DFT results

[r2SCAN] Al₃FeZr₂ (space group R3̄m, no. 166), neutral Fe vacancy, 24-atom cell, μ_i = μ_i(pure element) (remark: doubtful): E_form = 1.8 eV
[BLYP] AlNiTi₂ (space group P4/mmm, no. 123), neutral Ni vacancy, 32-atom cell, μ_i = μ_i(pure element) (remark: doubtful: it includes the strain energy of another functional's geometry): E_form = 1.4 eV
[HSE06] TaWMo3N5 (space group P3m1), neutral Ta vacancy, 40-atom cell, from the pure elements (remark: doubtful: it includes the strain energy of another functional's geometry): E_form = 1.8 eV
[MACE-MPA-0 (machine-learned potential)] Al₃Cu₂NiSc₂Zr (space group Amm2, no. 38), neutral antisite Sc on the Cu sublattice, 36-atom cell, μ_i = μ_i(pure element): E_form = 2.0 eV
[rVV10] Pt₄S₃Se₇Ti (space group P3m1, no. 156), neutral antisite Se on the Pt sublattice (site 1 of 4), 45-atom cell, μ_i = μ_i(pure element): E_form = 1.5 eV
[HSE06] As₆Ga₅In₂Sb (space group R3m, no. 160), neutral O in an interstitial position, 42-atom cell, μ_i = μ_i(pure element) (remark: doubtful: it includes the strain energy of another functional's geometry): E_form = -0.7 eV
[BLYP] AuO₂Y (space group P6₃/mmc, no. 194), neutral native O interstitial, 32-atom cell, μ_i = μ_i(pure element) (remark: doubtful: it includes the strain energy of another functional's geometry): E_form = 0.3 eV
[r2SCAN+U] tephroite (manganese orthosilicate), neutral Si vacancy, in the silicon-rich limit: E_form = 8.6 eV
[PBEsol] GePPd₂Sr (space group I4mm, no. 107), neutral P vacancy, 25-atom cell, μ_i = μ_i(pure element): E_form = 2.4 eV
[PET-OMAD-S (machine-learned potential)] Al₄Ti₂Y (space group I4/mmm, no. 139), neutral N in an interstitial position, 28-atom cell, μ_i = μ_i(pure element): E_form = -1.7 eV
[r2SCAN] O₁₈Ru₇Sr₂ (space group P1̄, no. 2), neutral O vacancy, Wyckoff 2i, x = 0.32, y = 0.52, z = 0.48, oxygen-rich growth: E_form = 2.9 eV
[r2SCAN] C₂Nb₂Ti (space group R3̄m, no. 166), neutral C vacancy, in the carbon-rich limit: E_form = 2.5 eV